DFT results

## 1T-TiS2
LDA results
unit cell volume (Z = 1): 51.74 Å³

## BaHfSb2S2 (space group P4mm)
PBE results
unit cell volume (Z = 1): 156.5 Å³